| crystal | space group | theory | remark | carrier thermal conductivity at 300 K according to the Wiedemann–Franz law [W m-1 K-1] | B/G ratio | speed of sound (longitudinal) [km s⁻¹] | shear-wave speed cs [km s⁻¹] | average sound velocity [km s⁻¹] | Debye temperature [K] | minimum phonon thermal conductivity [W m-1 K-1] |
|---|---|---|---|---|---|---|---|---|---|---|
| Ti2Ge | I4/mmm | r²SCAN | metallic, and in good metals electrons carry most of the heat | 15 | 1.98 | 6.16 | 3.39 | 3.78 | 444 | 1.1 |
| Y3Ru | Pnma | r²SCAN | metallic, and in good metals electrons carry most of the heat | 5.5 | 2.22 | 4.18 | 2.22 | 2.48 | 246 | 0.53 |